According to PET-OMat-S (machine-learned potential), stannite-type InZn<sub>2</sub>CuSe<sub>4</sub> has a volume of the unit cell of 391.7 Å³ and a number of atoms in the cell of 16.
At the r²SCAN level, In<sub>3</sub>NP<sub>2</sub> (P3m1) shows a volume of the unit cell of 133.1 Å³ and a number of formula units Z of 1.